| Crystal | Symmetry | Functional | Remark | Magnetic moment per formula unit [μB] |
|---|---|---|---|---|
| GeRhSr$_2$ | #160 | optB86b-vdW | - | 0.00 |
| U2MoO11P | I-4m2 | DFT (r2SCAN) | the magnetic order is undecided | 1.00 |
| Mn$_2$NiPt | #139 | DFT (r2SCAN) | not the ground state | 9.16 |
| Ba7Sr8MoO16 | C2/m | DFT (r2SCAN) | - | 0.00 |